Calculated properties

When a W_Ti center in monoclinic Au4Pd2Ti in C2/m, #12 (site fraction 1/4) is calculated with DFT-r2SCAN, the unit-cell parameter a is 9.178 Å, the b-axis length is 3.922 Å, the unit-cell edge length c is 6.407 Å, the doped-site bond distance d_avg, averaged over the 12 nearest neighbours is 2.811 Å and the relative variation of the volume per atom is -0.112 %.
When orthorhombic CuTlSe4 in P212121, #19 (temperature: 300) is calculated with Boltzmann equation in r2SCAN+rVV10, the r²SCAN+rVV10 κl,avg at T = 300 K is 0.40 W/mK, the smallest principal value of the lattice thermal conductivity tensor at 300 K from the Boltzmann transport equation with r²SCAN is 0.28 W/mK, the ratio of largest to smallest principal lattice thermal conductivity at 300 K from the phonon Boltzmann equation at the r²SCAN level is 2.18, the average phonon linewidth-to-frequency ratio at 300 K from the Boltzmann transport equation with r2SCAN is 4.80 % and the ratio of coherence conductivity κc to total lattice thermal conductivity κL at 300 K (BTE with the r2SCAN functional) is 26.00 %.